Task: estimate the r²SCAN result for Zr5Rh (P4/mmm).
Answer: energy above hull (E_hull) 31 meV per atom, cohesive energy E_c 5.91 eV per atom, density of states at the Fermi energy 1.01 per eV per atom, bare electronic specific heat coefficient γ 14.34 mJ/(mol K²) and volumetric mass density 7.26 g/cm3